r2SCAN+SOC predicts that CdPt2CaSr [Imm2, #44] has a unit cell volume (10 atoms) of 235.4 Å³.
DFT-r2SCAN gives AgCs2P7 [P1, #1] a unit cell volume (Z = 1) of 375.4 Å³ and a volume per atom of 37.54 Å³.
r2SCAN+rVV10 gives Na2O2 [P4/mbm, #127] a unit cell volume of 104.2 Å³, a number of formula units Z of 2 and a volume per atom of 13.03 Å³.
DFT-PBEsol gives Cs2IrCl4I2 [I4/mmm] (remark: doubtful) a unit cell volume (18 atoms) of 562.1 Å³.
SevenNet-0 (machine-learned potential) predicts that LaCdRbF6 [P312, #149] has a unit cell volume of 203.3 Å³ and a number of formula units Z of 1.
MACE-MPA-0 (machine-learned potential) gives cubic perovskite NiKF3 a unit cell volume of 67.40 Å³ and a number of formula units Z of 1.
PET-OMAD-S (machine-learned potential) predicts that GaAlSb2 [P-4m2] has a unit cell volume of 115.3 Å³ and a number of formula units Z of 1.
DFT-HSE06 gives BaTeO4 [P21/c, #14] a unit cell volume (24 atoms) of 411.5 Å³ and a volume per atom of 17.15 Å³.
DFT-r2SCAN gives AuAg [Pmmn, #59] a unit cell volume of 69.68 Å³, a number of formula units Z of 2 and a volume per atom of 17.42 Å³.
DFT-PBEsol gives B1 ZnO a unit cell volume (Z = 4) of 78.08 Å³.
HSE12s gives Al6AgSr [P4/mmm, #123] a unit cell volume of 166.8 Å³ and a number of atoms in the cell of 8.
PET-OMat-S (machine-learned potential) predicts that Cu2PrB2 [Fmmm, #69] has a unit cell volume (Z = 4) of 261.0 Å³.
r2SCAN+rVV10 predicts that C30H28N6NiO4S2 [P-1, #2] has a unit cell volume of 675.2 Å³, a number of formula units Z of 1 and a volume per atom of 9.510 Å³.
DFT-PBEsol predicts that Pb4STe3 [P4/mmm, #123] has a unit cell volume of 253.4 Å³ and a number of formula units Z of 1.
DFT-r2SCAN gives Y3RuSi3 [C2/m] a unit cell volume of 569.0 Å³ and a number of atoms in the cell of 28.
PET-OMat-S (machine-learned potential) predicts that HfCuTlSe3 [Cmcm, #63] has a unit cell volume of 583.8 Å³, a number of atoms in the cell of 24 and a volume per atom of 24.32 Å³.